Simulation summary

r²SCAN+rVV10 gives Hg2MnTe3 (P3m1) an energy above the convex hull of 17 meV atom⁻¹, an atomization energy per atom of 2.36 eV/atom, a D_calc of 6.95 g/cm^3 and a formation energy E_f calculated with spin–orbit coupling (SOC) of -0.288 eV/atom.